{"formula": "BaFe2Si2N", "sg": "I4/mmm", "xc": "DFT (PBEsol)", "transverse speed of sound in a polycrystal [km/s]": 2.552, "elastic Debye temperature [K]": 345.5}
{"formula": "Al4SeS5", "sg": "P1", "xc": "PBE0", "transverse speed of sound in a polycrystal [km/s]": 3.071, "elastic Debye temperature [K]": 356.4}
{"formula": "Gd2Zn2In", "sg": "P4/mbm", "xc": "DFT (PBEsol)", "transverse speed of sound in a polycrystal [km/s]": 2.059, "elastic Debye temperature [K]": 242.6}
{"formula": "Na2HgBr3Cl", "sg": "Amm2", "xc": "PET-OMAD-S+D3(BJ) (machine-learned potential)", "transverse speed of sound in a polycrystal [km/s]": 1.445, "elastic Debye temperature [K]": 161.1}
{"formula": "Nb2IrPtSi2", "sg": "Pmc21", "case": "1 + 1 superlattice", "xc": "DFT (PBEsol)", "transverse speed of sound in a polycrystal [km/s]": 3.186, "elastic Debye temperature [K]": 431.4}
{"formula": "FrAg2CuS2", "sg": "C2/m", "xc": "GAM", "transverse speed of sound in a polycrystal [km/s]": 1.076, "elastic Debye temperature [K]": 110.3}
{"formula": "PbTi2SnO6", "sg": "Amm2", "xc": "DFT (PBEsol)", "transverse speed of sound in a polycrystal [km/s]": 2.483, "elastic Debye temperature [K]": 348.8}
{"formula": "CuHg2As2O8", "sg": "P-1", "xc": "DFT (PBEsol)", "transverse speed of sound in a polycrystal [km/s]": 1.541, "elastic Debye temperature [K]": 210.2}